PBEsol on HSE06 bands+SOC run on GaAlTeS (P3m1), (0001) biaxial strain, ε = -0.8% (remark: doubtful) finished: directionally averaged hole mobility at 300 K = 197.2 cm² V⁻¹ s⁻¹, average hole mobility in the strained plane at 300 K = 295.7 cm² V⁻¹ s⁻¹, μp normal to the strained plane at 300 K = 0.380 cm² V⁻¹ s⁻¹